DFT-PBEsol gives B2 AlPd a cell volume V of 28.19 Å³ and a number of atoms in the cell of 2.